First-principles data

* Co₂Ni (Fd3̄m, #227), double counting: fixed, bands: pbesol, kelvin: 600: PBEsol+DMFT at 600 K with a fixed double counting magnetic ions' share of the states at the poorer edge of the gap by DMFT, taken as 0 if there is no gap or a wide band sets it 0.00 %
* Nb₂Mn₃Al (P6₃/mmc, #194), double counting: fixed, bands: pbesol, kelvin: 600: PBEsol+DMFT at 600 K with a fixed double counting magnetic ions' share of the states at the poorer edge of the gap by DMFT, taken as 0 if there is no gap or a wide band sets it 0.00 %
* LiVTe₂ (C2/m, #12), double counting: fixed, bands: r2scan, kelvin: 600: r²SCAN+DMFT at 600 K with a fixed double counting magnetic ions' share of the states at the poorer edge of the gap by DMFT, taken as 0 if there is no gap or a wide band sets it 0.00 %
* AcNiO₃ (Pm3̄m, #221), double counting: following, kelvin: 600: r²SCAN+DMFT at 600 K magnetic ions' share of the states at the poorer edge of the gap by DMFT, taken as 0 if there is no gap or a wide band sets it 0.00 %
* Ni2In-type MnPtGa: r²SCAN+DMFT at 600 K with a fixed double counting magnetic ions' share of the states at the poorer edge of the gap by DMFT, taken as 0 if there is no gap or a wide band sets it 0.00 %, mean lasting moment of the Mn atoms by DMFT 3.64 μB
* NiPd₅Te (P4/mmm, #123), double counting: fixed, bands: pbesol, kelvin: 600: PBEsol+DMFT at 600 K with a fixed double counting magnetic ions' share of the states at the poorer edge of the gap by DMFT, taken as 0 if there is no gap or a wide band sets it 0.00 %
* Fe₄CoNiPd₂Al₈ (P3m1, #156): PBEsol+DMFT at 600 K with a fixed double counting magnetic ions' share of the states at the poorer edge of the gap by DMFT, taken as 0 if there is no gap or a wide band sets it 0.00 %
* Li2RhO3 (C2/m): r²SCAN+DMFT at 600 K magnetic ions' share of the states at the poorer edge of the gap by DMFT, taken as 0 if there is no gap or a wide band sets it 0.00 %
* Fe₄C (P6₁22, #178), double counting: fixed, kelvin: 600: r²SCAN+DMFT at 600 K with a fixed double counting magnetic ions' share of the states at the poorer edge of the gap by DMFT, taken as 0 if there is no gap or a wide band sets it 0.00 %
* TiGaAl (I4₁/amd, #141): r²SCAN+DMFT at 600 K with a fixed double counting magnetic ions' share of the states at the poorer edge of the gap by DMFT, taken as 0 if there is no gap or a wide band sets it 0.00 %
* MoSi2-type FeAl₂ (I4/mmm, #139): PBEsol+DMFT at 600 K with a fixed double counting magnetic ions' share of the states at the poorer edge of the gap by DMFT, taken as 0 if there is no gap or a wide band sets it 0.00 %, mean lasting moment of the Fe atoms by DMFT 0.11 μB
* ScTi₃CoPd₁₁ (Amm2, #38), double counting: fixed, bands: pbesol, kelvin: 600: PBEsol+DMFT at 600 K with a fixed double counting magnetic ions' share of the states at the poorer edge of the gap by DMFT, taken as 0 if there is no gap or a wide band sets it 0.00 %
* Y₃Ru (Pnma, #62): r²SCAN+DMFT at 600 K with a fixed double counting magnetic ions' share of the states at the poorer edge of the gap by DMFT, taken as 0 if there is no gap or a wide band sets it 0.00 %
* L12-ordered CoPt₃: r²SCAN+DMFT at 600 K with a fixed double counting magnetic ions' share of the states at the poorer edge of the gap by DMFT, taken as 0 if there is no gap or a wide band sets it 0.00 %
* MnIr₄ (I4/m, #87), double counting: following, kelvin: 600: r²SCAN+DMFT at 600 K magnetic ions' share of the states at the poorer edge of the gap by DMFT, taken as 0 if there is no gap or a wide band sets it 0.00 %
* ZrNbFe3Ga (P-3m1), double counting: fixed, bands: r2scan, kelvin: 600: r²SCAN+DMFT at 600 K with a fixed double counting magnetic ions' share of the states at the poorer edge of the gap by DMFT, taken as 0 if there is no gap or a wide band sets it 0.00 %